monoclinic Y4CoZn (C2/c) / DFT (r2SCAN) / unit cell volume: 618.2 Å³ / number of atoms in the cell: 24 / volume per atom: 25.76 Å³
monoclinic LiAsSe2 (Cm) / DFT (PBEsol) / volume of the conventional unit cell: 164.6 Å³ / number of formula units Z: 2 / volume per atom: 20.57 Å³
cubic Rb2LiVF6 (Fm-3m) / r²SCAN+U / volume of the conventional unit cell: 552.0 Å³ / number of atoms in the cell: 40 / volume per atom: 13.80 Å³
monoclinic CsHgSbTe3 (Cc) / r²SCAN+rVV10 / unit cell volume (Z = 4): 878.2 Å³
tetragonal Mg5InAl (P4/mmm) / DFT (PBEsol) / conventional cell volume (7 atoms): 161.5 Å³ / volume per atom: 23.07 Å³
trigonal Cd3Zn3S4Se2 (P3m1) / WC / unit cell volume (12 atoms): 275.2 Å³ / volume per atom: 22.93 Å³
orthorhombic NiFeHfO5 (Pmmn) / r²SCAN+U / cell volume V (16 atoms): 170.4 Å³
Sc3IrO6 (R-3) / hybrid DFT (HSE06) / conventional cell volume (hexagonal axes, Z = 6): 699.0 Å³
orthorhombic MoAg2Co (Cmcm) / DFT (PBEsol) / cell volume V (Z = 4): 236.8 Å³
tetragonal Cu2CdSnTe4 (I-4) / DFT (PBEsol) (remark: doubtful: it relaxed to a cell whose proportions differ from the given one's by over 8%) / conventional cell volume (16 atoms): 470.6 Å³
FeCoPt2 (Cmmm) / EAM (force field) / unit cell volume: 411.1 Å³ / number of formula units Z: 8
orthorhombic SrPb4S5 (Immm) / GAM / unit-cell volume (20 atoms): 573.2 Å³ / volume per atom: 28.66 Å³
tetragonal La2RuRh3Si4 (P-4m2) / DFT (r2SCAN) / unit cell volume (Z = 1): 176.8 Å³
rhombohedral NiVF6 (R-3) / DFT (r2SCAN) (remark: not the ground state) / unit cell volume (hexagonal axes, 24 atoms): 282.2 Å³
CaMgAg4Se8 (I-4) / DFT-LDA / unit cell volume: 618.9 Å³ / number of formula units Z: 2 / volume per atom: 22.10 Å³
rhombohedral Rb2LaIO6 (R-3m) / DFT (r2SCAN) / volume of the unit cell (hexagonal axes, Z = 6): 1070 Å³ / volume per atom: 17.83 Å³